Computed values

cubic Au6InSn intermetallic (Fm-3m, no. 225) was studied in PET-OMat-S (machine-learned potential), where its cell volume V (32 atoms) equals 619.6 Å³.

monoclinic thallium actinium fluoride (TlAcF6) (P21/m, no. 11) was studied in DFT-PBEsol, where its unit cell volume equals 222.1 Å³ and its number of atoms in the cell equals 16.

hexagonal rubidium cesium indium selenide (RbCsIn2Se4) (P-6m2, no. 187) was studied in r2SCAN+D3(BJ)+SOC, where its cell volume (8 atoms) equals 233.3 Å³.

Within DFT-PBEsol, GdCo3B2 (P6/mmm) is found to have a unit cell volume (Z = 1) of 63.52 Å³ and a volume per atom of 10.59 Å³.

orthorhombic RaZn2Si2O7 (Cmcm, no. 63) was studied in DFT-r2SCAN, where its unit cell volume (48 atoms) equals 686.9 Å³.

tetragonal niobium vanadium iron boride (Nb2VFe5B2) (P4/mbm, no. 127) was studied in DFT-r2SCAN, where its unit cell volume equals 220.6 Å³ and its number of formula units Z equals 2.

Within DFT-r2SCAN, orthorhombic Ti3CoIr2 intermetallic (Cmmm, no. 65) is found to have a volume of the unit cell (24 atoms) of 345.6 Å³ and a volume per atom of 14.40 Å³.

Within SevenNet-0 (machine-learned potential), cuprostibite (Cu2Sb) is found to have a unit-cell volume of 98.97 Å³ and a number of formula units Z of 2.

monoclinic Ta2VCrCo2 intermetallic (C2/m, no. 12) was studied in PET-OMat-S (machine-learned potential), where its unit cell volume (12 atoms) equals 162.3 Å³.

Within DFT-PBEsol, cubic cesium potassium sulfide (CsKS) (F-43m, no. 216) is found to have a unit cell volume of 461.8 Å³, a number of formula units Z of 4 and a volume per atom of 38.49 Å³.

hexagonal ZrNbGa intermetallic (P63/mmc, no. 194) was studied in r2SCAN+rVV10, where its unit cell volume (Z = 2) equals 109.0 Å³ and its volume per atom equals 18.16 Å³.

Li4Hf2MoWO12 (C2) was studied in DFT-PBE, where its volume of the conventional unit cell equals 503.7 Å³, its number of atoms in the cell equals 40 and its volume per atom equals 12.59 Å³.

rhombohedral indium gallium sulfide (InGaS2) (R3m, no. 160) was studied in r2SCAN+D3(BJ)-ATM, where its unit-cell volume (hexagonal axes) equals 287.6 Å³ and its number of formula units Z equals 3.

tetragonal lithium cobalt oxide (LiCoO2) (P4/mmm, no. 123) was studied in DFT-PBEsol, where its cell volume V (4 atoms) equals 31.06 Å³.

3R-TaSe2 (R3m) was studied in HSE06+D3(BJ), where its unit cell volume (hexagonal axes) equals 183.9 Å³, its number of atoms in the cell equals 9 and its volume per atom equals 20.43 Å³.

InAl2CNO (R-3m) was studied in HISS, where its cell volume (hexagonal axes) equals 407.3 Å³ and its number of atoms in the cell equals 36.

Within DFT-PBEsol, cubic scandium rhodium boride (ScRh3B) (Pm-3m, no. 221) is found to have a conventional cell volume of 67.52 Å³, a number of formula units Z of 1 and a volume per atom of 13.50 Å³.

Within DFT-r2SCAN, orthorhombic Ti3Zn2In2 intermetallic (Cmmm, no. 65) is found to have a unit cell volume of 242.8 Å³, a number of formula units Z of 2 and a volume per atom of 17.34 Å³.

Tb2Fe2Zn3Sb (Cmcm) was studied in DFT-PBE, where its conventional cell volume (Z = 4) equals 609.9 Å³.

CoSi (Pnma) was studied in r2SCAN+rVV10, where its cell volume V (8 atoms) equals 90.71 Å³.

cubic Y3Mg intermetallic (Pm-3m, no. 221) was studied in AM05, where its cell volume V equals 116.3 Å³, its number of formula units Z equals 1 and its volume per atom equals 29.08 Å³.

orthorhombic potassium sodium aluminum arsenide (K2NaAlAs2) (Ibam, no. 72) was studied in DFT-r2SCAN, where its conventional cell volume (24 atoms) equals 650.9 Å³.

Within DFT-r2SCAN, tetragonal Sc12Mg3Hf intermetallic (P4/mmm, no. 123) is found to have a conventional cell volume (16 atoms) of 390.1 Å³ and a volume per atom of 24.38 Å³.

Within WC, tetragonal Ag5FCl4 (I4/mmm, no. 139) is found to have a volume of the unit cell (Z = 2) of 403.6 Å³.